Calculations on rhombohedral RbBe2VF8 (R-3, no. 148) with r2SCAN+U shifted to the HSE06 gap yield a long-wavelength limit of the optical refractive index n∞ of 1.41, an electronic contribution to the dielectric constant of 1.99, a n at 589 nm of 1.42, a long-wavelength refractive-index anisotropy of 0.001, a Δn(589 nm) of 0.002 and an Abbe number Vd of 86.